olivine-type BeAl₂O₄ (010)/cubic CdTe (100) | r2SCAN+rVV10 | ideal work of separation 0.670 J/m^2 | smallest cross-interface atomic separation 2.21 Å | potential step due to the interface dipole -0.112 eV